First-principles data

When Sr substituting for K in RbKS (No. 62) (at the defect's most favorable μ limit) is calculated with r²SCAN+rVV10 with HSE06 band edges, the defect formation energy at the valence band maximum (q = +1) is -2.13 eV and the defect formation energy at the valence band maximum (q = 0) is 1.20 eV.

When Sb on Sn's site in Ba2Sn3O8 (C2/m) (site 2a at 0 0 0, in the growth that favours it most) is calculated with r²SCAN with HSE06 band edges (remark: further charges may be stable), the defect formation energy at the valence band maximum (q = +1) is -3.03 eV and the defect formation energy at the valence band maximum (q = -1) is 5.07 eV.

We ran r²SCAN with HSE06 band edges on Pm substituting for Ca in weberite Ca<sub>2</sub>Sb<sub>2</sub>O<sub>7</sub> (4c site (0.25, 0.25, 0.25), most favorable growth conditions for this defect) and found that its defect formation energy at the valence band maximum (q = +1) is -3.06 eV, its defect formation energy at the valence band maximum (q = 0) is 0.70 eV and its defect formation energy at the valence band maximum (q = -1) is 5.01 eV.

We ran r²SCAN+rVV10 with HSE06 band edges on interstitial H in Ba5SnTe6 (C2/m) (in the growth that favours it most) and found that its defect formation energy at the valence band maximum (q = +1) is 0.52 eV and its defect formation energy at the valence band maximum (q = -1) is 2.75 eV.

When interstitial Au in SrAu2S2 (I41/amd) (in the growth that favours it most) is calculated with r²SCAN+rVV10 with HSE06 band edges, the defect formation energy at the valence band maximum (q = +3) is 0.95 eV, the defect formation energy at the valence band maximum (q = +2) is 0.32 eV, the defect formation energy at the valence band maximum (q = +1) is -0.01 eV, the defect formation energy at the valence band maximum (q = 0) is 1.66 eV, the defect formation energy at the valence band maximum (q = -1) is 3.63 eV and the defect formation energy at the valence band maximum (q = -2) is 5.90 eV.

When a Zn antisite on the Be site in ZnBe<sub>3</sub>Te<sub>4</sub> (No. 215) (at the defect's most favorable μ limit) is calculated with r²SCAN with HSE06 band edges, the defect formation energy at the valence band maximum (q = 0) is 0.04 eV.

When N substituting for S in Cu<sub>2</sub>HgSiTe<sub>3</sub>S (No. 8) (at the defect's most favorable μ limit) is calculated with r²SCAN+rVV10 with HSE06 band edges, the defect formation energy at the valence band maximum (q = 0) is 3.14 eV and the defect formation energy at the valence band maximum (q = -1) is 3.16 eV.

We ran r²SCAN with HSE06 band edges on a Zn interstitial in ZnRh<sub>2</sub>O<sub>4</sub> spinel (at the defect's most favorable μ limit) and found that its defect formation energy at the valence band maximum (q = +2) is 1.55 eV, its defect formation energy at the valence band maximum (q = -1) is 6.55 eV and its defect formation energy at the valence band maximum (q = -2) is 9.41 eV.

When the H interstitial in bixbyite Sc<sub>2</sub>O<sub>3</sub> (at the defect's most favorable μ limit) is calculated with r²SCAN with HSE06 band edges, the defect formation energy at the valence band maximum (q = +1) is -1.86 eV and the defect formation energy at the valence band maximum (q = -1) is 5.40 eV.

We ran r²SCAN+rVV10 with HSE06 band edges on a vacant Y site in YAgTe<sub>2</sub> (No. 113) (at the defect's most favorable μ limit) and found that its defect formation energy at the valence band maximum (q = +1) is 2.04 eV, its defect formation energy at the valence band maximum (q = -2) is 2.59 eV and its defect formation energy at the valence band maximum (q = -3) is 2.79 eV.

We ran r²SCAN with HSE06 band edges on O on As's site in Ti2Ru3As2 (R3m) (site 3a at 0 0 0.25, in the growth that favours it most) (remark: further charges may be stable) and found that its defect formation energy at the valence band maximum (q = 0) is 4.78 eV, its defect formation energy at the valence band maximum (q = -1) is 4.78 eV and its defect formation energy at the valence band maximum (q = -3) is 5.12 eV.

We ran r²SCAN with HSE06 band edges on Zr substituting for Sc in zircon-type ScVO<sub>4</sub> (No. 141) (at the defect's most favorable μ limit) (remark: further charges may be stable) and found that its defect formation energy at the valence band maximum (q = +1) is -3.13 eV.

When interstitial H in TeO2 (Fdd2) (in the growth that favours it most) is calculated with r²SCAN with HSE06 band edges, the defect formation energy at the valence band maximum (q = +1) is -1.59 eV, the defect formation energy at the valence band maximum (q = 0) is 1.76 eV and the defect formation energy at the valence band maximum (q = -1) is 4.44 eV.

When an In antisite on the Ag site in AgInGeTe<sub>4</sub> (No. 82) (at the defect's most favorable μ limit) is calculated with r²SCAN+rVV10 with HSE06 band edges, the defect formation energy at the valence band maximum (q = +2) is -0.15 eV.

When a vacant Sn site in ordered MgSnAs<sub>1.5</sub>P<sub>0.5</sub> (No. 5) (at the defect's most favorable μ limit) is calculated with r²SCAN+rVV10 with HSE06 band edges (remark: further charges may be stable), the defect formation energy at the valence band maximum (q = +2) is 1.68 eV, the defect formation energy at the valence band maximum (q = +1) is 1.84 eV, the defect formation energy at the valence band maximum (q = 0) is 2.13 eV, the defect formation energy at the valence band maximum (q = -1) is 3.80 eV, the defect formation energy at the valence band maximum (q = -2) is 5.32 eV and the defect formation energy at the valence band maximum (q = -3) is 7.40 eV.

When a Ca interstitial in triclinic CaGe<sub>2</sub>O<sub>5</sub> (at the defect's most favorable μ limit) is calculated with r²SCAN with HSE06 band edges, the defect formation energy at the valence band maximum (q = 0) is 7.08 eV.

We ran r²SCAN+rVV10 with HSE06 band edges on a vacant Ca site in Ca<sub>4</sub>As<sub>3</sub> (No. 55) (Wyckoff 8i, x = 0.09, y = 0.74, z = 0.27, growth conditions giving the defect its lowest formation energy) (remark: further charges may be stable) and found that its defect formation energy at the valence band maximum (q = +2) is 1.55 eV, its defect formation energy at the valence band maximum (q = 0) is 1.73 eV and its defect formation energy at the valence band maximum (q = -2) is 2.75 eV.

When Ba vacancy in Ba3Sb2O (Pbam) (site 4g at 0.03 0.17 0, in the growth that favours it most) is calculated with r²SCAN+rVV10 with HSE06 band edges (remark: further charges may be stable), the defect formation energy at the valence band maximum (q = -2) is 2.29 eV.

We ran r²SCAN with HSE06 band edges on Ca substituting for La in La<sub>2</sub>(SeO<sub>3</sub>)<sub>3</sub> (No. 62) (at the defect's most favorable μ limit) and found that its defect formation energy at the valence band maximum (q = -1) is 2.52 eV.

When In substituting for Cd in ordered Mg<sub>0.25</sub>Cd<sub>0.75</sub>Te (No. 121) (2b site (0, 0, 0.5), under growth conditions most favorable to the defect) is calculated with r²SCAN+rVV10 with HSE06 band edges (remark: further charges may be stable), the defect formation energy at the valence band maximum (q = +1) is -0.92 eV and the defect formation energy at the valence band maximum (q = -1) is 2.83 eV.

When a vacant H site in RbZn(HSeO<sub>3</sub>)<sub>2</sub>Cl (No. 13) (at the defect's most favorable μ limit) is calculated with r²SCAN with HSE06 band edges (remark: further charges may be stable), the defect formation energy at the valence band maximum (q = 0) is 0.79 eV and the defect formation energy at the valence band maximum (q = -1) is 3.19 eV.

We ran r²SCAN with HSE06 band edges on N substituting for Se in TmAgSe<sub>2</sub> (No. 19) (lattice site 4a (0.23 0.98 0.53), growth environment most favourable for its incorporation) and found that its defect formation energy at the valence band maximum (q = 0) is 2.94 eV and its defect formation energy at the valence band maximum (q = -1) is 2.96 eV.

We ran r²SCAN+rVV10 with HSE06 band edges on Be substituting for Al in AgMg<sub>2</sub>AlSe<sub>4</sub> (No. 121) (at the defect's most favorable μ limit) (remark: further charges may be stable) and found that its defect formation energy at the valence band maximum (q = 0) is 1.16 eV and its defect formation energy at the valence band maximum (q = -1) is 1.90 eV.

We ran r²SCAN with HSE06 band edges on S substituting for F in Na<sub>4</sub>AgF<sub>5</sub> (No. 71) (2d (0.5, 0, 0.5), growth limit minimizing the defect's ΔH<sub>f</sub>) (remark: further charges may be stable) and found that its defect formation energy at the valence band maximum (q = 0) is 3.89 eV and its defect formation energy at the valence band maximum (q = -1) is 5.85 eV.